Calculated properties

We ran r²SCAN on Au3Ti8N6 (P63/mmc) and found that its unit cell volume (Z = 2) is 400.2 Å³. We ran r2SCAN+U+rVV10 on BaCo2O3 (barium cobalt oxide) (Imm2) and found that its cell volume V (Z = 2) is 172.6 Å³.